Calculated properties

compound  space group  theory  result  experiment
Cd2PdCl6  C2/c  r2SCAN+rVV10  energy above hull 77 meV/atom; cohesive energy 2.78 eV/atom; density 3.90 g/cm³  -
cobalt disulphide  Pnma, No. 62  r2SCAN  energy above hull 34 meV/atom; cohesive energy 3.97 eV/atom; density 4.68 g/cm³  CoS2 (cattierite, Pa-3): density 4.8213 g/cm³ (X-ray density)
K3SrMn2Cl9  P-3m1, No. 164  r2SCAN+U+rVV10  energy above hull 70 meV/atom; density 2.49 g/cm³  -
KHgPuSe3  Cmcm  r2SCAN+rVV10  energy above hull 14 meV/atom; cohesive energy 3.54 eV/atom; density 6.92 g/cm³; formation energy with spin-orbit coupling -1.287 eV/atom  -